Calculated properties

the barium bismuth oxide Ba<sub>2</sub>Bi<sub>2</sub>O<sub>5</sub> (P2<sub>1</sub>/c, #14) was studied in AMSET without the carriers' screening of phonons (r2SCAN's bands fitted to HSE06's, with spin-orbit coupling), where its mobility of electrons at 900 K by AMSET equals 3 cm²/(V s), its peak power factor with electrons at 900 K by AMSET equals 1.4 μW/(cm K²), its Seebeck coefficient with 10¹⁹ electrons per cm³ at 900 K by AMSET equals -377 μV/K, its peak figure of merit with electrons at 900 K for an assumed lattice equals 0.12, its mobility of electrons at 900 K by AMSET along the second-best axis equals 2 cm²/(V s) and its rate at which polar phonons scatter electrons in the pure crystal at 900 K equals 841.4 per ps.